D022 TaGa3 / r2SCAN meta-GGA / Im ε_inter at ħω = 0.5 eV 5.2 / Im ε_inter at ħω = 0.75 eV 10 / Im ε_inter at ħω = 1 eV 11 / Im ε_inter at ħω = 1.25 eV 13 / Im ε_inter at ħω = 1.5 eV 16 / Im ε_inter at ħω = 2 eV 24
Y3O3S (space group R-3) / r2SCAN+SOC (remark: The undoped crystal's own electrons and holes change the coefficient by 10 μV/K or more up to 10¹⁸ per cm³ at 600 K and up to 10¹⁹ at 900 K, and the second set's often at heavier doping and lower temperature too. Those values, of which some even have their sign reversed, hang on the gap, and on giving electrons and holes the same relaxation time. r2SCAN usually makes a gap too narrow. HSE06 gives these bands a gap of 1.39 eV) / Seebeck coefficient α at 600 K without doping -593 μV/K / Seebeck coefficient α at 900 K without doping -423 μV/K